Computed values

[r2SCAN+rVV10 with independent particles and HSE06's gap, at long wavelengths] chalcostibite copper antimony disulfide in Pnma: static birefringence Δn (IPA) = 0.137, zero-frequency IPA refractive index n(0) = 3.35